Compound  Symmetry  Functional  Remark  Result
K3MnCl7  P4/mbm  r2SCAN+U+rVV10  -  cell volume (Z = 2) 583.0 Å³
LiF  Fm-3m  r2SCAN+D4  -  cell volume (Z = 4) 62.60 Å³; volume per atom 7.826 Å³
hexagonal close-packed Zn  -  PBE0  -  cell volume 30.44 Å³; number of atoms in the cell 2
B2 PtAl  Pm-3m  PET-OMAD-S (machine-learned potential)  -  cell volume 28.63 Å³; number of atoms in the cell 2
Nb3Mn5Co3Zn  P3m1  r2SCAN  doubtful  cell volume 159.8 Å³; number of formula units Z 1
BaAg2SnTe3Se  P1  PBEsol  -  cell volume (Z = 1) 249.7 Å³
Y2PdAuAl4  Amm2  r2SCAN  -  cell volume 305.9 Å³; number of formula units Z 2
IrCu2Zn  I-4m2  r2SCAN  -  cell volume 101.4 Å³; number of formula units Z 2; volume per atom 12.68 Å³
CuPt-ordered In2PAs  -  PBEsol  -  cell volume (hexagonal axes, 12 atoms) 321.5 Å³; volume per atom 26.79 Å³
NdRuGe  P4/nmm  r2SCAN  -  cell volume (Z = 2) 127.1 Å³
hcp Sc  P63/mmc  r2SCAN  -  cell volume 49.94 Å³; number of atoms in the cell 2
Ti4CoRh3  P4/mmm  r2SCAN  -  cell volume 115.0 Å³; number of formula units Z 1
Ru2CuAl3  P4/mmm  optB88-vdW  -  cell volume (Z = 1) 82.34 Å³; volume per atom 13.72 Å³
face-centered cubic Pd  -  r2SCAN  -  cell volume (4 atoms) 59.67 Å³
MoSiC2  P-4m2  PBE  -  cell volume (4 atoms) 47.47 Å³
RaBiO2Br  C2/m  r2SCAN+rVV10  -  cell volume 480.6 Å³; number of atoms in the cell 20
MgNi4Sb2  R-3m  HSE06  doubtful: it relaxed to a cell whose proportions differ from the given one's by over 8%  cell volume (hexagonal axes) 327.3 Å³; number of atoms in the cell 21
InSbO4  Cmcm  PBEsol  -  cell volume 347.9 Å³; number of atoms in the cell 24; volume per atom 14.49 Å³
SnSiO4  C2  LDA  -  cell volume 415.1 Å³; number of atoms in the cell 24
Rb4Mn3Cl10  I4/mmm  r2SCAN+U+rVV10  -  cell volume (34 atoms) 914.3 Å³
RbCaF3  Pm-3m  PBEsol  -  cell volume 87.60 Å³; number of formula units Z 1; volume per atom 17.52 Å³
Cs2Rb3H5  C2/m  PBEsol  -  cell volume (20 atoms) 564.1 Å³
rock salt GeAs  -  r2SCAN  -  cell volume 155.2 Å³; number of atoms in the cell 8; volume per atom 19.40 Å³
CuAg3Hg2Si2Se4Te4  C2  r2SCAN  -  cell volume (32 atoms) 887.6 Å³; volume per atom 27.74 Å³